Simulation summary

Within LDA, IrCu2Al4 (space group Cmmm) is found to have a volume of 13.9 Å³/atom.
Within r2SCAN+rVV10, Cu2SbTe2 (space group No. 194) is found to have an absorption of a small sphere in water (400 to 700 nm) of 15 μm²/μm³ and an absorption of a small sphere in water (700 to 1350 nm) of 3.2 μm²/μm³.
Within r2SCAN+rVV10, V5Si4O13F2 (space group No. 1) is found to have a shear modulus of 31 GPa and a Young's modulus of 79 GPa.
Within r2SCAN, Li2LuScCO2 (space group No. 11) is found to have a density of 6.00 g/cm³, an energy above competing phases of 29 meV/atom and a cohesive energy of 5.55 eV/atom.
Within HSE06, titanium at an interstitial site (Ti_i) in amorphous gallium-oxygen (40 at.% Ga and 60 at.% O) (remark: this method failed its lab check; a learned potential made the glass; only 3 of 6 sites gave a value) is found to have a standard deviation over sites of the transition level above valence band (+1/0) of 0.64 eV and a standard deviation over sites of the transition level above valence band (+2/0) of 0.27 eV.
Within HSE06 + spin-orbit coupling, the In0.125Al0.25Ga0.625As0.4375P0.5625/GaAs heterojunction (substrate: GaAs(001)) is found to have an electron barrier from the first layer into the second of -0.268 eV, a hole barrier from the first layer into the second of -0.340 eV, a computed first layer's gap of 1.913 eV and a computed second layer's gap of 1.304 eV.
Sc5Co4Ni (space group No. 123) (+2.4% uniaxial strain along [100]) was studied in vdW-DF-cx, where its net magnetic moment equals 0.10 μB/atom.
Within r2SCAN, WFeRhIr (space group No. 119) is found to have a states at the Fermi level of 0.52 per eV per atom.
Within rVV10, Ni2GeO6 (space group C2/m) is found to have a bulk modulus of 79 GPa.
Within r2SCAN, LiLa2ReO6 (space group P21/c) is found to have an electron mass (at 3° from the normal to the ab plane) of 7.7 m_e, an electron mass (along b) of 11 m_e and an electron mass (at 3° from a) of 15 m_e.
VNiRhPt (space group No. 119) was studied in r2SCAN, where its electrons per atom (filled shells, Pt 5d) equals 8.9 and its band centre from the Fermi level (filled shells, Pt 5d) equals -4.26 eV.
Within r2SCAN, Mn2FeCoP2 (space group No. 26) is found to have a field gradient Vzz (Fe) of -1.85 ×10²¹ V/m², a field gradient's asymmetry (Fe) of 0.34, a field gradient Vzz (Co) of 2.03 ×10²¹ V/m², a field gradient's asymmetry (Co) of 0.01, a quadrupole coupling size (Co) of 20.6 MHz and a highest NQR line (Co) of 4.41 MHz.
Mg2Y3Zn (space group No. 164) was studied in r2SCAN+SOC, where its volume equals 25.9 Å³/atom.
Within r2SCAN and r2SCAN+rVV10, In2Te3 (space group Imm2) is found to have an electronic permittivity of 9.20, an ionic permittivity of 3.59, a refractive index of 3.03, a birefringence of 0.009, a reflectance below the gap of 0.254 and an electronic polarisability of 31.5 Å³ per formula unit.
Within r2SCAN, Ti5MnIr6 (space group No. 10) is found to have a log moment slope with log volume of 0.57 and a hydrostatic bulk modulus of 234 GPa.
LaOTe (space group No. 129) (gap: HSE06) was studied in r2SCAN, with independent particles, where its thickness for an optical density of 3 at 193 nm equals 68 nm, its film's refractive index n at 193 nm equals 1.81 and its film's extinction coefficient k at 193 nm equals 1.57.